Computed values

## MnFe (#187)
PET-OMAD-S (machine-learned potential) results
lowest optical phonon frequency at Γ (imaginary shown as negative): 210.2 1/cm
coefficient of linear expansion at 300 K averaged over the three principal axes: 7.303 ppm/°C
α_⊥c(300 K): 3.080 ppm/°C
CTE ∥ c at 300 K: 15.75 ppm/°C
Grüneisen γ(300 K): 1.655
molar heat capacity at constant pressure and 300 K: 45.08 J/(mol K)

## SrFe2OS2 (#59)
r²SCAN results
vibrational entropy S_vib at T = 50 K: 15.6 J/(mol K)
vibrational entropy S_vib at T = 100 K: 52.8 J/(mol K)
vibrational entropy S_vib at T = 200 K: 120.6 J/(mol K)
vibrational entropy S_vib at T = 298 K: 171.0 J/(mol K)
vibrational entropy S_vib at T = 600 K: 268.8 J/(mol K)
vibrational entropy S_vib at T = 1000 K: 343.8 J/(mol K)